First-principles data

According to r2SCAN, SmAu3Al7 [R-3c] has a strain at ultimate tensile strength (UTS) of 16 % and an ideal tensile strength in the [001] direction of 18.6 GPa.